Simulation summary

TaBS4 (I41/amd); rev-vdW-DF2; conventional cell volume (Z = 4) 415.7 Å³; volume per atom 17.32 Å³
Mg$_2$Ag$_6$CaGe$_4$O$_{12}$ (C2/m); r2SCAN meta-GGA; conventional cell volume (50 atoms) 631.0 Å³
Mn$_4$O$_3$S (I222); DFT (PBE); conventional cell volume (16 atoms) 225.1 Å³
CdBeGe$_2$As$_4$ (I$\bar{4}$); HSE06 hybrid DFT; conventional cell volume (Z = 2) 358.7 Å³; volume per atom 22.42 Å³
K$_2$Po (dipotassium polonide) (I4/mmm); DFT (PBEsol); conventional cell volume (Z = 2) 283.4 Å³; volume per atom 47.24 Å³
ZnCl$_2$·3H$_2$O (P$\bar{1}$); r²SCAN+rVV10; conventional cell volume 564.5 Å³; number of atoms in the cell 48; volume per atom 11.76 Å³
AlIn$_2$AsP$_3$H$_3$ (Cmc2$_1$); HSEsol; conventional cell volume 792.8 Å³; number of atoms in the cell 40
ordered Cs$_{0.5}$Rb$_{1.5}$GeCl$_3$Br (Amm2); DFT (PBEsol); conventional cell volume 906.2 Å³; number of atoms in the cell 28
SbSeBr (antimony selenide bromide) (P6$_3$mc); HSE06+D3(BJ); conventional cell volume (6 atoms) 169.4 Å³; volume per atom 28.24 Å³
ordered LaNi$_2$Ga$_{0.5}$Al$_{1.5}$ (P$\bar{4}$m2); DFT (PBEsol); conventional cell volume 171.1 Å³; number of atoms in the cell 10
cubic rubidium lead triiodide (Pm$\bar{3}$m); revPBE; conventional cell volume (5 atoms) 273.6 Å³
IrScMgSi (F$\bar{4}$3m); DFT (PBEsol); conventional cell volume (Z = 4) 241.9 Å³
orthorhombic lanthanum copper oxide; PET-OMAD-S (machine-learned potential) (remark: doubtful: it relaxed to a cell whose proportions differ from the given one's by over 8%); conventional cell volume (28 atoms) 388.9 Å³; volume per atom 13.89 Å³
Sn$_2$CdSrP$_4$ (I$\bar{4}$); r2SCAN meta-GGA; conventional cell volume (Z = 2) 448.8 Å³
MoZn$_3$O$_5$ (P3); r2SCAN meta-GGA; conventional cell volume 730.8 Å³; number of atoms in the cell 63; volume per atom 11.60 Å³
PtLi (P$\bar{6}$m2); MACE-MPA-0 (machine-learned potential); conventional cell volume (2 atoms) 28.71 Å³